According to optB86b-vdW, vacancy-ordered double perovskite Rb₂SnBr₆ has a volume of the conventional unit cell of 1201 Å³ and a number of formula units Z of 4. At the vdW-DF2 level, Hf3TiC2Ge2 in P3m1 shows a volume of the unit cell (8 atoms) of 130.9 Å³ and a volume per atom of 16.36 Å³.